Calculated properties

compound	symmetry	method	formation energy [eV/atom]
triclinic C7H14ClN10O6Pr	P-1, No. 2	r2SCAN+rVV10	-0.58
monoclinic TaRbOI4	C2, No. 5	HSE06+D3(BJ)	-1.58
C7H14MnO12	P-1	r2SCAN+U+rVV10	-0.96
hexagonal AlNb3C2	P63/mmc, No. 194	PBEsol	-0.62
KS2F9	P-1	r2SCAN+rVV10	-1.99
Be3ZnSeTe3	R3m	r2SCAN+rVV10	-0.53
Sn7C	Pm	r2SCAN	0.40
orthorhombic Au2IrY5	Pbam, No. 55	r2SCAN	-0.78
monoclinic InAsSe3	C2/m, No. 12	r2SCAN+rVV10	-0.30
monoclinic Zn11CoSr	C2/m, No. 12	r2SCAN	-0.12
orthorhombic GaRuYSb3	Cmce, No. 64	r2SCAN+rVV10	-0.45
Ba2Ag2Sn	Immm	r2SCAN	-0.49